With r2SCAN+rVV10, we obtain for O4 Pu1 Rb4 in C2/m, no. 12 a number of interstitial electrons per formula unit of 0.22.